DFT results

compound  space group  system  theory  remark  Seebeck coefficient S at T = 300 K and doping concentration 1e+18 cm⁻³ [μV K⁻¹]  Seebeck coefficient S at T = 300 K and doping concentration 1e+19 cm⁻³ [μV K⁻¹]  Seebeck coefficient S at T = 300 K and doping concentration 1e+20 cm⁻³ [μV K⁻¹]
MgCd₄O₅ (magnesium cadmium oxide)  I4/m, #87  electrons  r2SCAN with spin–orbit coupling  The undoped crystal's own electrons and holes change the coefficient by 10 μV/K or more up to 10¹⁸ per cm³ at 600 K and up to 10¹⁹ at 900 K, and the second set's often at heavier doping and lower temperature too. Those values hang on the gap, and on giving electrons and holes the same relaxation time. r2SCAN usually makes a gap too narrow. HSE06 gives these bands a gap of 1.33 eV  -277  -110  -29
PdSi₃P₂  P1, #1  electrons  r2SCAN with spin–orbit coupling  The undoped crystal's own electrons and holes change the coefficient by 10 μV/K or more up to 10¹⁸ per cm³ at 300 K, up to 10¹⁹ at 600 K and up to 10²⁰ at 900 K, and the second set's often at heavier doping and lower temperature too. Those values hang on the gap, and on giving electrons and holes the same relaxation time. r2SCAN usually makes a gap too narrow. HSE06 gives these bands a gap of 0.35 eV  -158  -158  -49